Computed values

| crystal | symmetry | method | unit cell volume [Å³] | number of formula units Z |
|---|---|---|---|---|
| AgZn4Zr | F-43m, no. 216 | HSE06 | 394.0 | 4 |
| O8SnZr3 | I-42m, no. 121 | r²SCAN | 273.5 | 2 |